DFT results

At the r2SCAN level, MgTaRuIr (F-43m) shows a conventional cell volume (Z = 4) of 242.7 Å³ and a volume per atom of 15.17 Å³. At the r2SCAN level, AlW8C3 (P422) shows a conventional cell volume (12 atoms) of 152.5 Å³. According to r2SCAN, Ba2Ir2SO3 (Pm) has a conventional cell volume (8 atoms) of 153.7 Å³. At the r2SCAN level, 2H-GaAgO2 (P63/mmc) shows a conventional cell volume of 95.76 Å³ and a number of atoms in the cell of 8.